Calculated properties

TiBiAl2O6 [R3], Ru-on-Ti substitution (Ru_Ti), 1 in 4; r2SCAN; spin polarisation near the Fermi level: 53.40 %; net magnetic moment of the simulation cell (spin only): 2 Bohr magnetons; largest local spin magnetic moment μ_spin: 0.539 Bohr magnetons